DFT results

When IrGa2O6 (space group Pnnm) (+2% uniaxial strain along [100], other dimensions held) is calculated with r²SCAN, the avg. NN distance rNN is 1.937 Å, the shortest Ir–X distance (X in the first shell) is 1.930 Å and the largest Ir–ligand distance in the first coordination shell is 1.954 Å.
We ran GGA-PBEsol on Cd4Sn2SeTe5 (space group P3m1) (same cell size and shape as Pb4Sn2SeTe5) and found that its avg. NN distance rNN is 2.956 Å and its Cd-site bond length averaged over the 6 nearest neighbours is 3.161 Å.
We ran r²SCAN on Pb3GeO (space group Pm-3m) (same cell size and shape as Pb3SiO) and found that its avg. NN distance rNN is 2.688 Å and its Ge-site bond length averaged over the 12 nearest neighbours is 3.510 Å.
When LiNi2Au9 (space group P-3m1) (same cell size and shape as LiPd2Au9) is calculated with r²SCAN, the avg. NN distance rNN is 2.816 Å and the Ni-site bond length averaged over the 12 nearest neighbours is 2.866 Å.
We ran GGA-PBEsol on La2TaNbO8 (space group C2) (-2.25% biaxial strain parallel to (100), zero out-of-plane strain) and found that its avg. NN distance rNN is 1.968 Å, its shortest O–X distance (X in the first shell) is 1.848 Å and its largest O–ligand distance in the first coordination shell is 1.928 Å.
When Sc2PtCu2 (space group I4/mmm) (uniaxial strain ∥ [110]: -2.4%, transverse dimensions constant) is calculated with r²SCAN, the avg. NN distance rNN is 2.645 Å, the shortest Pt–X distance (X in the first shell) is 2.778 Å and the largest Pt–ligand distance in the first coordination shell is 3.281 Å.
We ran r²SCAN on rutile lead dioxide (100) (12.5 Å slab) and found that its avg. NN distance rNN is 2.150 Å, its film thickness (nucleus to nucleus) is 12.16 Å and its shortest interatomic distance is 2.126 Å.
We ran r²SCAN on ZrNi2Si2 (space group I4/mmm) (+2% biaxial strain parallel to (001), zero out-of-plane strain) and found that its avg. NN distance rNN is 2.410 Å, its shortest Zr–X distance (X in the first shell) is 2.951 Å and its largest Zr–ligand distance in the first coordination shell is 3.077 Å.
We ran r²SCAN on Pd3AgCu2 (space group P-3m1) (shear strain of +2.4% between the [11-20] and [0001] directions) and found that its avg. NN distance rNN is 2.614 Å, its shortest Cu–X distance (X in the first shell) is 2.584 Å and its largest Cu–ligand distance in the first coordination shell is 2.754 Å.
We ran HSE on the (010) surface of Mg5SSe4 (space group Immm) (10.8 Å film) and found that its avg. NN distance rNN is 2.636 Å, its film thickness (nucleus to nucleus) is 8.415 Å and its shortest interatomic distance is 2.517 Å.
When Ir2NiO6 (001) (space group P42/mnm) (4.6 Å slab) is calculated with GGA-PBEsol (remark: doubtful), the avg. NN distance rNN is 1.822 Å, the film thickness (nucleus to nucleus) is 3.251 Å and the shortest interatomic distance is 1.809 Å.
When BaSbH (space group P1) (+3% biaxial strain parallel to (010), zero out-of-plane strain) is calculated with GGA-PBEsol, the avg. NN distance rNN is 2.155 Å, the shortest Sb–X distance (X in the first shell) is 2.705 Å and the largest Sb–ligand distance in the first coordination shell is 2.952 Å.
We ran r²SCAN on Pd2Ni3In2 (space group C2/m) (shear strain of +3% between the [100] and [010] directions) and found that its avg. NN distance rNN is 2.648 Å, its shortest In–X distance (X in the first shell) is 2.659 Å and its largest In–ligand distance in the first coordination shell is 2.886 Å.
When a two-dimensional crystal of Tl2O2ClBr (space group Pmm2) (3-layer-thick film) is calculated with HSE06+D3, the avg. NN distance rNN is 2.350 Å, the separation of the outermost nuclei along the surface normal is 23.38 Å and the average layer spacing d_avg is 8.721 Å.
We ran r²SCAN on Hf3ZrBi2P2 (11-20) (space group P3m1) (5.7 Å slab) and found that its avg. NN distance rNN is 2.582 Å, its film thickness (nucleus to nucleus) is 4.769 Å and its shortest interatomic distance is 2.426 Å.
When Li2MgZnBi2 (space group P-4m2) (same cell size and shape as Li2MgZnSb2) is calculated with HSE, the avg. NN distance rNN is 2.803 Å and the Bi-site bond length averaged over the 8 nearest neighbours is 2.814 Å.
We ran HSE on Ba3Ga2O6 (space group I4/mmm) (on the lattice of Sr3Ga2O6) and found that its avg. NN distance rNN is 2.063 Å and its mean first-shell distance ⟨R⟩ for the Ba site is 2.672 Å.
When AcScSeO6 (space group P312) (on the lattice of AcScTeO6) is calculated with r²SCAN, the avg. NN distance rNN is 1.951 Å and the Se-site bond length averaged over the 6 nearest neighbours is 1.832 Å.
We ran r²SCAN+D3(BJ) on HfSe3 (hafnium triselenide) (space group P21/m) (shear strain of +0.75% between the [100] and [010] directions) and found that its avg. NN distance rNN is 2.531 Å, its shortest Hf–X distance (X in the first shell) is 2.706 Å and its largest Hf–ligand distance in the first coordination shell is 2.872 Å.
We ran r²SCAN+D3(BJ) on Ti3S2Se4 (space group P3m1) (+1% biaxial strain in the (0001) plane, other dimensions held) and found that its avg. NN distance rNN is 2.494 Å, its shortest Se–X distance (X in the first shell) is 2.543 Å and its largest Se–ligand distance in the first coordination shell is 2.569 Å.
When the (11-20) surface of RbEuS2 (space group R-3m) (6.2 Å film) is calculated with GGA-PBEsol, the avg. NN distance rNN is 2.842 Å, the film thickness (nucleus to nucleus) is 4.492 Å and the shortest interatomic distance is 2.667 Å.
We ran r²SCAN+rVV10 on MoTiSe3Te (space group Cm) (same cell size and shape as HfTiSe3Te) and found that its avg. NN distance rNN is 2.600 Å and its Mo-site bond length averaged over the 6 nearest neighbours is 2.633 Å.
We ran r²SCAN on ZrNb3C2N2 (space group P4/mmm) (same cell size and shape as TiNb3C2N2) and found that its avg. NN distance rNN is 2.202 Å and its Zr-site bond length averaged over the 6 nearest neighbours is 2.205 Å.
When La2TiN2Se2 (space group I4/mmm) (same cell size and shape as La2ZrN2Se2) is calculated with HSE, the avg. NN distance rNN is 2.457 Å and the Ti-site bond length averaged over the 4 nearest neighbours is 2.140 Å.
When HfTa2W3 (space group P-3m1) (on the lattice of TiTa2W3) is calculated with r²SCAN, the avg. NN distance rNN is 2.725 Å and the Hf-site bond length averaged over the 8 nearest neighbours is 2.788 Å.
We ran GGA-PBEsol on Mg3RhPt2In3 (10-10) (space group P-62m) (20.0 Å slab) and found that its avg. NN distance rNN is 2.729 Å, its film thickness (nucleus to nucleus) is 18.21 Å and its shortest interatomic distance is 2.669 Å.
We ran r²SCAN on VMn2Ga (110) (space group Fm-3m) (6.1 Å slab) (remark: doubtful) and found that its avg. NN distance rNN is 2.584 Å, its film thickness (nucleus to nucleus) is 4.339 Å and its shortest interatomic distance is 2.526 Å.
When Zr2C (dizirconium carbide) (space group Fd-3m) (same cell size and shape as Ti2C) is calculated with r²SCAN, the avg. NN distance rNN is 2.169 Å and the Zr-site bond length averaged over the 3 nearest neighbours is 2.169 Å.
We ran r²SCAN on TaNbMo2 (110) (space group P4/mmm) (4.5 Å slab) and found that its avg. NN distance rNN is 2.643 Å, its film thickness (nucleus to nucleus) is 2.144 Å and its shortest interatomic distance is 2.637 Å.
When W2Mo2S2Te5Se (space group Cm) (+3% biaxial strain parallel to (001), zero out-of-plane strain) is calculated with HSE06+D3, the avg. NN distance rNN is 2.551 Å, the shortest W–X distance (X in the first shell) is 2.424 Å and the largest W–ligand distance in the first coordination shell is 2.729 Å.
When LiCu2Ge (space group Fm-3m) (same cell size and shape as LiAg2Ge) is calculated with GGA-PBEsol, the avg. NN distance rNN is 2.728 Å and the Cu-site bond length averaged over the 8 nearest neighbours is 2.728 Å.
We ran r²SCAN on TiNiCu2 (100) (space group P4/nmm) (9.2 Å slab) and found that its avg. NN distance rNN is 2.418 Å, its film thickness (nucleus to nucleus) is 7.835 Å and its shortest interatomic distance is 2.328 Å.